DFT results

When MnGeO4 (Pmma) is calculated with r²SCAN, the spin-spiral energy gain over the lowest collinear state is 2.9 meV per magnetic atom, the spin-spiral twist rate q is 285 ° per nm, the spin-spiral wavelength λ is 13 angstrom and the deviation from collinearity of the nearest mutually rotated spins in the spin spiral is 82 degrees. When Ti2Pt3 intermetallic (Cmcm, No. 63) (+0.8% uniaxial strain along [001]) is calculated with TASK, the calculated band-gap energy is 0.0 eV. When the barium indium fluoride Ba2InF7 (P21/c, No. 14) is calculated with r²SCAN, the electron polaron coupling constant α is 4.34, the polaron binding energy for electrons is 188 meV, the polaron effective mass m*_p (electron) is 1.8 m_e and the mean longitudinal optical phonon energy is 41 meV. We ran optB86b-vdW on Zn2GaAl3 (Cmcm) and found that its ΔE_f is 0.0 eV atom⁻¹. When ordered Hg0.5Cd0.5F3 (R-3, No. 148) is calculated with r²SCAN, the energy offset ΔE to the next same-spin valence band is 0.00 eV. We ran r²SCAN with HSE06 band edges on Zr5Si3 deposited on InGaAs2(001) (remark: this method failed a lab check: a barrier's change between two contacts on one III–V crystal; this method failed a lab check: a barrier's change between two nitrides or other such compounds on Si or Ge) and found that its n-type SBH is -0.156 eV and its p-type SBH is 0.675 eV. We ran r²SCAN+rVV10 on Tl3InF4 (Pmn21) and found that its calculated E_g (direct) is 2.06 eV and its calculated fundamental gap including spin–orbit effects is 1.27 eV. When the Ag_i defect in La18.18Hf18.18O63.64 glass (at.%) (mean over sites) is calculated with HSE06 (remark: this method failed its lab check; a learned potential made the glass), the (+2/+1) thermodynamic transition level above the valence band edge is 0.86 eV, the (+2/+1) thermodynamic transition level below the conduction band edge is 4.48 eV, the (+1/0) thermodynamic transition level above the valence band edge is 4.18 eV and the (+1/0) thermodynamic transition level below the conduction band edge is 1.16 eV.